DFT results

delafossite AgAlO2 [R-3m], -1.5% uniaxial strain along [1-100] by PBEsol on HSE06 bands+SOC -> orientation-averaged electron mobility at 300 K 97.27 cm²/(V s), electron mobility parallel to the applied stress at 300 K 55.58 cm²/(V s), mean transverse electron mobility (⊥ to the loading axis, 300 K) 118.1 cm²/(V s), p-type carrier mobility at 300 K (orientational average) 16.21 cm²/(V s), 300 K mobility of holes in the loading direction 22.41 cm²/(V s), mean transverse hole mobility μ_h (⊥ loading axis, T = 300 K) 13.11 cm²/(V s)